Calculated properties

Calculations on tetragonal Al₃Cu₃NbTa (P4mm) (-3% equibiaxial strain in (001)) with PBEsol (remark: without LO-TO splitting) yield a highest zone-center phonon of 390 cm⁻¹.